DFT results

| formula | symmetry | system | method | remark | result |
|---|---|---|---|---|---|
| intermetallic ZrMn₂Al₅ | I4/mmm, no. 139 | - | r2SCAN meta-GGA | - | interband ε_2 at 3 eV 16; interband ε_2 at 5 eV 12 |
| intermetallic Hf₂Zn₃Ga | Pmm2, no. 25 | - | r2SCAN meta-GGA | - | Hf 5d projected DOS at the Fermi level (states/eV per Hf atom) 0.87; Zn 3d projected DOS at the Fermi level (states/eV per Zn atom) 0.017; Ga 4s projected DOS at the Fermi level (states/eV per Ga atom) 0.006; Ga 4p projected DOS at the Fermi level (states/eV per Ga atom) 0.14 |
| Ag2HgGeTe3S | Cm | - | r2SCAN meta-GGA | - | r2SCAN electron-phonon coupling constant λ at a doping of 0.05 holes per atom 0.40; Allen–Dynes log-average phonon frequency (0.05 holes/atom, r2SCAN) 4.8 meV; superconducting critical temperature T_c at a hole doping of 0.05 per atom (anisotropic theory, r2SCAN) 0.2 K; superconducting T_c at 0.05 holes/atom (r2SCAN) 0.2 K |
| cesium aluminum vanadium telluride Cs₂AlVTe₄ | C2, no. 5 | - | HSE12s | - | average volume per atom 43.0 A^3/atom |
| Hg2CdTe3 | Cc | (13-3) surface | r2SCAN+rVV10 | - | surface formation energy 0.30 J/m² |
| PaGeO4F | C2/m | - | r2SCAN shifted to the HSE06 gap | - | threshold energy for direct absorption of 1 per micrometer 4.95 eV; computed offset of the absorption onset above the band gap 0.12 eV; threshold energy for direct absorption of 10 per micrometer 5.20 eV; absorption coefficient at 589 nm from direct transitions 0.00 per μm; ideal solar cell efficiency η (thickness L = 0.5 μm, direct absorption) 0.0 % |
| indium tin sulfide In₂Sn₂S₅ | Pmc2₁, no. 26 | - | r2SCAN+rVV10 | - | average volume per atom 23.7 A^3/atom |
| Au₂RbSbSe₄ | I222, no. 23 | 121Sb Mössbauer parameters | r2SCAN+rVV10 | - | Sb isomer shift δ (vs. InSb) 0.35 mm/s; quadrupole coupling eQV_zz at the Sb site -0.56 mm/s; principal component of the electric field gradient at the antimony site 1.28 ×10²¹ V/m²; EFG asymmetry parameter η at the Sb site 0.59 |
| intermetallic Sc₂Ag₄Zn₃ | Fmmm, no. 69 | - | r2SCAN meta-GGA | - | ρ × λ (worst axis) 15.0 ×10⁻¹⁶ Ω m² |
| intermetallic MoPtAl₂ | P4/mmm, no. 123 | - | HSE06 hybrid DFT | doubtful: differences from other cells or methods may come from unequal k-meshes, smearings or other settings | lowest optical-branch frequency at the BZ center (negative for an imaginary mode) 100.5 cm⁻¹ |
| Cs2NaRuF6 | Fm-3m | - | r2SCAN meta-GGA | - | m(F) 0.00 μ_B |
| sodium platinum fluoride NaPtF₅ | C2/c, no. 15 | - | HSE06 hybrid DFT | - | computed bandgap 2.48 eV |
| zirconium copper nitride Zr₃CuN | Cmcm, no. 63 | - | r2SCAN meta-GGA | - | elastic constant C11 289 GPa; elastic constant C12 104 GPa; elastic constant C13 92.5 GPa; elastic constant C22 232 GPa; elastic constant C23 94.5 GPa; elastic constant C33 277 GPa |
| rubidium lanthanum chromium oxide RbLaCr₂O₈ | P4/nnc, no. 126 | - | r2SCAN meta-GGA | - | Cr–O nearest-neighbor distance 1.64 Å; La–O nearest-neighbor distance 2.50 Å; Rb–O nearest-neighbor distance 3.12 Å |
| PbPdCl4 | I-4m2 | - | r2SCAN with spin–orbit coupling | - | spin-orbit-induced spin splitting in the valence band 7 meV; spin-splitting parameter α of the valence band 0.16 eV Å; conduction-band spin splitting 10 meV |
| calcium copper technetium oxide Ca₂CuTcO₆ | P2₁/c, no. 14 | - | r2SCAN+U | - | m(Cu) 0.62 μ_B; m(Tc) -0.46 μ_B |
| intermetallic Li₂Ga | Cmcm, no. 63 | - | PET-MAD-S 1.6 (machine-learned potential) | - | lowest optical-branch frequency at the BZ center (negative for an imaginary mode) 75.73 cm⁻¹ |
| AsCaCl₃Sr₂ | P4/mmm, no. 123 | - | r2SCAN+rVV10 | - | electron occupation of the 4s subshell per arsenic atom 1.7; VBM-referenced center of mass of the occupied As 4s partial DOS -9.18 eV; electron occupation of the 4p subshell per arsenic atom 5.1; VBM-referenced center of mass of the occupied As 4p partial DOS -1.06 eV; electron occupation of the 3p subshell per chlorine atom 5.8; VBM-referenced center of mass of the occupied Cl 3p partial DOS -4.45 eV |
| B₂₈C₆₅H₇ glass (at.%, 1.862 g/cc) | - | - | r2SCAN+rVV10 | a learned potential made the glass | c_v (harmonic, 500 K) 1.48 J/(g K); c_v (harmonic, 600 K) 1.65 J/(g K) |
| Si₀.₉B₀.₁O₁.₁₉N₀.₅₁/4H-SiC stack | - | - | r2SCAN with hybrid band edges | a learned potential made the glass | valence band discontinuity (barrier for holes) 1.297 eV |
| ordered Sc₀.₁₂₅Ga₀.₈₇₅N | Cm, no. 8 | Ga_Sc + Sc_Ga antisite pair, charge: 0 | r2SCAN meta-GGA | - | close anti-site pair energy -0.37 eV |
| yttrium scandium oxide Y₃ScO₆ | R3̄, no. 148 | mobile holes (h⁺) | r2SCAN with spin–orbit coupling | The holes are so heavy that they may hop rather than move in bands, which the calculation assumes | S (300 K, doping 1e+18 cm⁻³) 778 μV/K; S (300 K, doping 1e+19 cm⁻³) 580 μV/K; S (300 K, doping 1e+20 cm⁻³) 382 μV/K; S (300 K, doping 1e+21 cm⁻³) 190 μV/K |
| IO₇Sr₃ | Cm, no. 8 | - | HSE06 hybrid DFT | - | computed E_g^dir 2.93 eV; computed SOC-corrected band gap 2.90 eV |
| calcium rhodium phosphide CaRh₃P₂ | C2/m, no. 12 | - | r2SCAN meta-GGA | - | electron occupation of the 4d subshell per rhodium atom 8.4; mean energy of the filled rhodium 4d states measured from the Fermi level -2.97 eV; electron occupation of the 3p subshell per phosphorus atom 3.6; mean energy of the filled phosphorus 3p states measured from the Fermi level -4.73 eV |